Calculated properties

Within DFT (r2SCAN), Cu2MnIn [Fm-3m] is found to have a unit cell volume (Z = 4) of 235.0 Å³. Co<sub>3</sub>MoPt<sub>4</sub> [I4/mmm, No. 139] was studied in PET-OMat-S (machine-learned potential), where its unit cell volume (16 atoms) equals 222.0 Å³. Within DFT (LDA), antiperovskite OSnSr<sub>3</sub> is found to have a unit cell volume (5 atoms) of 126.6 Å³. Al<sub>2</sub>CaMn<sub>2</sub> [I4/mmm, No. 139] was studied in revTPSS, where its volume of the unit cell equals 184.9 Å³ and its number of atoms in the cell equals 10. Al<sub>2</sub>Ga<sub>3</sub>N<sub>6</sub>Sc [Cm, No. 8] was studied in PET-OMat-S (machine-learned potential), where its volume of the unit cell (24 atoms) equals 283.8 Å³ and its volume per atom equals 11.83 Å³. Within DFT-PBEsol, rhombohedral AlBiO<sub>3</sub> is found to have a cell volume (hexagonal axes, Z = 6) of 330.3 Å³ and a volume per atom of 11.01 Å³. Fe<sub>5</sub>In<sub>4</sub>Mn [P4/mmm, No. 123] was studied in HISS (remark: doubtful: the cell isn't fully relaxed), where its cell volume equals 175.0 Å³ and its number of formula units Z equals 1. BiGeInTe<sub>4</sub> [P2, No. 3] was studied in DFT-PBE, where its volume of the conventional unit cell equals 493.0 Å³, its number of formula units Z equals 2 and its volume per atom equals 35.21 Å³. Within GFN1-xTB (tight binding), CuPt-ordered AsGa<sub>2</sub>P [R3m, No. 160] is found to have a unit cell volume (hexagonal axes) of 277.9 Å³ and a number of atoms in the cell of 12. Within PET-OMAD-S (machine-learned potential), Al<sub>3</sub>As<sub>2</sub>GaN<sub>2</sub> [Amm2, No. 38] is found to have a unit cell volume of 253.8 Å³ and a number of atoms in the cell of 16. Cr2GeC MAX phase [P63/mmc] was studied in BLYP, where its conventional cell volume (8 atoms) equals 95.04 Å³. CsO<sub>4</sub>Rb<sub>2</sub>Tc [I-4, No. 82] was studied in r²SCAN+rVV10 (remark: doubtful: it relaxed to a cell whose proportions differ from the given one's by over 8%), where its volume of the conventional unit cell equals 345.2 Å³ and its number of formula units Z equals 2.